Simulation summary

Crystal, Symmetry, Theory, Result
samarium nickel silicide (SmNi2Si2), I4/mmm, r²SCAN, conventional cell volume 152.4 Å³; number of formula units Z 2; volume per atom 15.24 Å³
NbRh2 intermetallic, Fd-3m, HSE12, conventional cell volume 362.8 Å³; number of formula units Z 8; volume per atom 15.12 Å³
magnesium molybdenum fluoride (MgMoF8), P-1, r2SCAN+rVV10, conventional cell volume (70 atoms) 865.9 Å³
Pu4AsP3, Pm-3m, SevenNet-0 (machine-learned potential), conventional cell volume 187.7 Å³; number of formula units Z 1
alpha-TiO, -, r²SCAN, conventional cell volume (Z = 10) 214.0 Å³
hexagonal LiO, P63/mmc, MACE-MPA-0 (machine-learned potential), conventional cell volume 69.46 Å³; number of atoms in the cell 8
strontium nitride (SrN2), I4/mmm, r²SCAN, conventional cell volume (6 atoms) 91.27 Å³; volume per atom 15.21 Å³
Ba2MgMo4(P2O7)4, P1, r2SCAN+U, conventional cell volume 600.7 Å³; number of atoms in the cell 43
SnGeTe2, R-3m, PBEsol, conventional cell volume (hexagonal axes) 340.4 Å³; number of formula units Z 3
Na4Tb3ScS8, R-3m, r²SCAN, "conventional cell volume (hexagonal axes, 48 atoms) 1064 Å³; volume per atom 22.17 Å³"
LiFeAl3As4, R3m, r²SCAN, conventional cell volume (hexagonal axes) 564.0 Å³; number of atoms in the cell 27
PbSnSSe, P4/mmm, LDA, conventional cell volume 101.2 Å³; number of formula units Z 1